With r²SCAN, we obtain for the Mg2Nb2O7(10-1) surface (P21/c, no. 14) a ΔE_ads(NH3) at a metal/metalloid cation site of -1.32 eV.